With r2SCAN+rVV10, we obtain for WMo2Te2S4 (space group P3m1) a unit cell volume of 188.5 Å³ and a number of formula units Z of 1.